Crystal	Space group	System	Functional	Result
Ba3O7Ru2	I4/mmm	j: 0.2, double counting: following, bands: r2scan, kelvin: 600	r2SCAN+DMFT at 600 K with J = 0.2 eV, paramagnetic	paramagnet's gap by DMFT 0.0 eV; paramagnet's largest lasting local moment along one axis by DMFT 0.56 μB; largest instantaneous local moment along one axis by DMFT 1.53 μB
B2Co13Lu3	Cmmm	double counting: fixed, bands: pbesol, kelvin: 600	PBEsol+DMFT at 600 K with a fixed double counting, paramagnetic	paramagnet's gap by DMFT 0.0 eV; mass enhancement by DMFT 2.07; electronic heat capacity coefficient γ by DMFT, per formula unit 194.8 mJ/(mol K²); paramagnet's largest lasting local moment along one axis by DMFT 0.84 μB; largest instantaneous local moment along one axis by DMFT 1.60 μB
Ge7Ni12Y2	P-6	-	PBEsol+DMFT at 600 K with a fixed double counting, paramagnetic	paramagnet's gap by DMFT 0.0 eV; mass enhancement by DMFT 1.27; electronic heat capacity coefficient γ by DMFT, per formula unit 27.3 mJ/(mol K²); largest instantaneous local moment along one axis by DMFT 1.00 μB; paramagnet's largest lasting local moment along one axis by DMFT 0.06 μB
RhYZn	Pnma	-	PBEsol+DMFT at 600 K with a fixed double counting, paramagnetic	paramagnet's gap by DMFT 0.0 eV; mass enhancement by DMFT 1.03; electronic heat capacity coefficient γ by DMFT, per formula unit 3.9 mJ/(mol K²); largest instantaneous local moment along one axis by DMFT 1.09 μB; paramagnet's largest lasting local moment along one axis by DMFT 0.05 μB
Co3La2Ru	C2/m	j: 0.2, double counting: fixed, bands: r2scan, kelvin: 600	r2SCAN+DMFT at 600 K with J = 0.2 eV and a fixed double counting, paramagnetic	paramagnet's gap by DMFT 0.0 eV; mass enhancement by DMFT 1.50; electronic heat capacity coefficient γ by DMFT, per formula unit 31.0 mJ/(mol K²); paramagnet's largest lasting local moment along one axis by DMFT 0.30 μB; largest instantaneous local moment along one axis by DMFT 1.42 μB
Co3Ga4Mn	I4/mmm	double counting: fixed, bands: pbesol, kelvin: 600	PBEsol+DMFT at 600 K with a fixed double counting, paramagnetic	paramagnet's gap by DMFT 0.0 eV; mass enhancement by DMFT 2.22; electronic heat capacity coefficient γ by DMFT, per formula unit 44.2 mJ/(mol K²); paramagnet's largest lasting local moment along one axis by DMFT 1.49 μB; largest instantaneous local moment along one axis by DMFT 2.39 μB
IrOsTi3	P4/mmm	-	r2SCAN+DMFT at 600 K with a fixed double counting, paramagnetic	paramagnet's gap by DMFT 0.0 eV
CoPd7Ga4	P21/m	double counting: fixed, bands: pbesol, kelvin: 600	PBEsol+DMFT at 600 K with a fixed double counting, paramagnetic	paramagnet's gap by DMFT 0.0 eV; mass enhancement by DMFT 1.82; electronic heat capacity coefficient γ by DMFT, per formula unit 27.8 mJ/(mol K²); paramagnet's largest lasting local moment along one axis by DMFT 0.97 μB; largest instantaneous local moment along one axis by DMFT 1.64 μB